DFT results

compound, space group, functional, result, lab value
W5Cr, "Cmmm, #65", r²SCAN, E_hull 92 meV per atom; atomization energy per atom 7.13 eV atom⁻¹; DOS at the Fermi level 0.45 per eV per atom; unrenormalised electronic heat capacity coefficient 6.36 mJ/(mol K²); density ρ 17.64 g/cm3; formation energy E_f calculated with spin–orbit coupling (SOC) 0.097 eV atom⁻¹, -
β-hafnium nitride bromide (HfNBr), "R-3m, #166", r2SCAN+rVV10, isochoric heat capacity C_V at T = 50 K 17.1 J/(mol K); isochoric heat capacity C_V at T = 100 K 36.6 J/(mol K); isochoric heat capacity C_V at T = 200 K 53.1 J/(mol K); isochoric heat capacity C_V at T = 298 K 61.5 J/(mol K); isochoric heat capacity C_V at T = 600 K 70.5 J/(mol K); isochoric heat capacity C_V at T = 1000 K 73.2 J/(mol K), -
tantalum monophosphide (TaP), "P-6m2, #187", "a learned potential, harmonic, on a structure that the potential relaxed and DFT didn't", "first phononic band gap edge ratio from a machine-learned interatomic potential (upper/lower, 1 when there is no gap) 1.59; MLIP zero-point energy E_ZPE 48.2 meV per atom; vibrational entropy at 298 K by a learned potential 48.6 J/(mol K)", -
γ′-trinickel aluminide (Ni3Al), "Pm-3m, #221", PBEsol+DMFT, electronic specific heat coefficient 19.476 mJ/(mol K²), Sommerfeld coefficient 26 mJ/(mol K²) (Cu3Au type)
TlPdNpS3, "P21/m, #11", r2SCAN+rVV10, E_hull 103 meV per atom; atomization energy per atom 4.58 eV atom⁻¹; DOS at the Fermi level 0.20 per eV per atom; unrenormalised electronic heat capacity coefficient 2.88 mJ/(mol K²); density ρ 7.15 g/cm3; formation energy E_f calculated with spin–orbit coupling (SOC) -1.054 eV atom⁻¹, -
Sc5Co2Te, I4/mcm, r²SCAN, E_hull 52 meV per atom; atomization energy per atom 4.43 eV atom⁻¹; DOS at the Fermi level 0.67 per eV per atom; unrenormalised electronic heat capacity coefficient 12.72 mJ/(mol K²); density ρ 4.90 g/cm3; formation energy E_f calculated with spin–orbit coupling (SOC) -0.445 eV atom⁻¹, -
AgAu2Zn6, C2/m, r²SCAN, E_hull 63 meV per atom; atomization energy per atom 2.16 eV atom⁻¹; DOS at the Fermi level 0.28 per eV per atom; unrenormalised electronic heat capacity coefficient 5.94 mJ/(mol K²); density ρ 10 g/cm3; formation energy E_f calculated with spin–orbit coupling (SOC) -0.107 eV atom⁻¹, -
MgCdSi2As4, "I-4, #82", PBEsol, mean coefficient of linear thermal expansion at T = 300 K 3.974 10⁻⁶/K; macroscopic Grüneisen parameter at 300 K 0.487; C_p at 300 K 180.24 J/(mol K); entropy at 298.15 K 254.24 J/(mol K), -
BiCu3Cr4O12, Im-3, r2SCAN+U, E_hull 32 meV per atom; DOS at the Fermi level 0.20 per eV per atom; unrenormalised electronic heat capacity coefficient 9.6 mJ/(mol K²); density ρ 6.81 g/cm3; formation energy E_f calculated with spin–orbit coupling (SOC) -1.604 eV atom⁻¹, -
TaNb3Mo, Cm, r²SCAN, E_hull 38 meV per atom; atomization energy per atom 6.62 eV atom⁻¹; DOS at the Fermi level 1.07 per eV per atom; unrenormalised electronic heat capacity coefficient 12.65 mJ/(mol K²); density ρ 10.56 g/cm3; formation energy E_f calculated with spin–orbit coupling (SOC) -0.045 eV atom⁻¹, -
La2GeSi, Amm2, r²SCAN, E_hull 16 meV per atom; atomization energy per atom 4.97 eV atom⁻¹; DOS at the Fermi level 0.67 per eV per atom; unrenormalised electronic heat capacity coefficient 6.28 mJ/(mol K²); density ρ 5.96 g/cm3, -
Ag6CuS4, C2, r²SCAN, E_hull 81 meV per atom; atomization energy per atom 3.07 eV atom⁻¹; DOS at the Fermi level 0.39 per eV per atom; unrenormalised electronic heat capacity coefficient 10.0 mJ/(mol K²); density ρ 6.76 g/cm3, -
Co2Pt, "I41/amd, #141", PBEsol+DMFT, electronic specific heat coefficient 48.09 mJ/(mol K²), -
Ni5Cu2SiB2, "P4/mbm, #127", r²SCAN, E_hull 82 meV per atom; atomization energy per atom 5.04 eV atom⁻¹; DOS at the Fermi level 0.41 per eV per atom; unrenormalised electronic heat capacity coefficient 9.7 mJ/(mol K²); density ρ 7.93 g/cm3, -
Ti3ZnAlIn, "I4/mmm, #139", PBEsol+DMFT, electronic specific heat coefficient 19.068 mJ/(mol K²), -
CdAu2SnS4, "P2/c, #13", "r2SCAN, harmonic, at constant volume", "constant-volume heat capacity at 298 K (r2SCAN, harmonic approximation) 183.2 J/(mol K)", -